DFT results

GeAsSe (C2/m), holes
functional: r2SCAN + SOC
remark: The undoped crystal's own electrons and holes change the coefficient by 10 μV/K or more up to 10¹⁸ per cm³ at 600 K and up to 10¹⁹ at 900 K, and the second set's often at heavier doping and lower temperature too. Those values, of which some even have their sign reversed, hang on the gap, and on giving electrons and holes the same relaxation time. r2SCAN usually makes a gap too narrow. HSE06 gives these bands a gap of 1.06 eV
thermopower at 300 K for a doping level of 1e+18 cm⁻³: 531 μV/K
thermopower at 300 K for a doping level of 1e+19 cm⁻³: 335 μV/K
thermopower at 300 K for a doping level of 1e+20 cm⁻³: 155 μV/K
thermopower at 300 K for a doping level of 1e+21 cm⁻³: 47 μV/K

Sr₂GeF₈ (C2/m), holes
functional: HSE06 + SOC
thermopower at 300 K for a doping level of 1e+18 cm⁻³: 733 μV/K
thermopower at 300 K for a doping level of 1e+19 cm⁻³: 535 μV/K
thermopower at 300 K for a doping level of 1e+20 cm⁻³: 335 μV/K
thermopower at 300 K for a doping level of 1e+21 cm⁻³: 122 μV/K

Be₂(BO₃)(OH)·H₂O (P1), n-type conduction
functional: HSE06 + SOC
thermopower at 300 K for a doping level of 1e+18 cm⁻³: -414 μV/K
thermopower at 300 K for a doping level of 1e+19 cm⁻³: -223 μV/K
thermopower at 300 K for a doping level of 1e+20 cm⁻³: -74 μV/K

silicon ditelluride (P2₁/c), n-type conduction
functional: r2SCAN + SOC
remark: The undoped crystal's own electrons and holes change the coefficient by 10 μV/K or more up to 10¹⁸ per cm³ at 900 K, and the second set's often at heavier doping and lower temperature too. Those values hang on the gap, and on giving electrons and holes the same relaxation time. r2SCAN usually makes a gap too narrow. HSE06 gives these bands a gap of 1.17 eV
thermopower at 300 K for a doping level of 1e+18 cm⁻³: -459 μV/K
thermopower at 300 K for a doping level of 1e+19 cm⁻³: -265 μV/K
thermopower at 300 K for a doping level of 1e+20 cm⁻³: -100 μV/K
thermopower at 300 K for a doping level of 1e+21 cm⁻³: -30 μV/K